Cs₃Rh₂O₄ in Cmcm, No. 63
functional: hybrid DFT (HSE06)
calculated band gap: 1.4 eV

Sn3As4 in P-43m
functional: hybrid DFT (HSE06)
calculated band gap: 1.1 eV

In₂Ga₄O₉ in P3̄c1, No. 165
functional: DFT (r2SCAN)
calculated band gap: 2.7 eV

Ca₂Zn₂Ga in Immm, No. 71
functional: DFT (r2SCAN)
calculated band gap: 0.0 eV